Calculated properties

Calculations on MnCdPI [P3m1] with PBE yield a cell volume V of 94.83 Å³ and a number of formula units Z of 1.
Calculations on BaSrLuAsO₆ [F4̄3m, cubic] with PBEsol yield a cell volume V of 517.3 Å³ and a number of formula units Z of 4.
Calculations on WAu₃ [P4/nmm, tetragonal] with PBEsol yield a cell volume V (Z = 2) of 134.1 Å³.
Calculations on stannite Cu₂ZnGeSe₄ [I4̄2m, tetragonal] with LAK yield a cell volume V of 367.2 Å³ and a number of formula units Z of 2.
With HSE06, we obtain for Y₂ZnAl [Immm, orthorhombic] a cell volume V (8 atoms) of 186.2 Å³ and a volume per atom of 23.27 Å³.
Calculations on Cs₂HgI [Cmcm, orthorhombic] with PBEsol yield a cell volume V of 858.9 Å³ and a number of atoms in the cell of 16.
With r²SCAN+D4, we obtain for wurtzite AlN [P63mc] a cell volume V of 41.23 Å³ and a number of atoms in the cell of 4.
With PBEsol, we obtain for K2NiF4-type Ba₂PbO₄ a cell volume V of 245.5 Å³ and a number of formula units Z of 2.